- MoNi4P (space group Pmma): DFT (r2SCAN) volume of the conventional unit cell (24 atoms) 272.6 Å³
- Cu16AuIn8Al7S32 (space group P-4): r²SCANh unit cell volume (Z = 1) 1270 Å³